First-principles data

Calculations on CoPt3Al12 in P4/mmm with DFT-r2SCAN yield a unit cell volume (Z = 1) of 230.1 Å³.

Calculations on Co3AgCu2 in Pm with MACE-MPA-0 (machine-learned potential) yield a unit cell volume of 75.20 Å³ and a number of atoms in the cell of 6.